Formula & Symmetry & Method & Theoretical density [g/cm3] & Cohesive energy per atom [eV/atom] & D(EF) [per eV per atom] \\
\hline
YRh3Ga2 & P-3m1 & r2SCAN meta-GGA & 9.47 & 5.16 & 0.37 \\